Computed values

Compound & Space group & Case & Theory & Magnetic ions' share of the states at the poorer edge of the gap by DMFT, taken as 0 if there is no gap or a wide band sets it [%] \\
\hline
CrFe2P3 & Pnma & double counting: fixed, bands: pbesol, kelvin: 600 & PBEsol+DMFT at 600 K with a fixed double counting & 0.00 \\
Sr4Nb3O10 & I4/mmm & u: 2.1, j: 0.48, double counting: following, bands: pbesol, kelvin: 600 & PBEsol+DMFT at 600 K with U = 2.1 eV and J = 0.48 eV & 0.00 \\
cubic perovskite BaMoO3 & Pm-3m & - & r²SCAN+DMFT at 600 K & 0.00 \\
NbMoMn4InSn & P4/mmm & double counting: fixed, bands: r2scan, kelvin: 600 & r²SCAN+DMFT at 600 K with a fixed double counting & 0.00 \\